Calculated properties

When LaScPt₂Zn in I4̄m2, no. 119 (at the lattice parameters of SrScPt₂Zn) is calculated with HSE06, the calculated band gap is 0.0 eV.